## cubic CsPo2O6 [Fd-3m]
DFT-r2SCAN results
position of the highest-frequency peak in the oxygen NQR spectrum: 2.80 MHz